{"formula": "Y2C3", "sg": "I-43d", "xc": "r²SCAN", "plasmonic quality factor −ε1/ε2 at 633 nm": 0.97, "total solar absorptance of an opaque surface [%]": 42, "daylight transmittance of a 10 nm film [%]": 48, "average interband contribution to Im(ε) in the 800–2500 nm range": 41}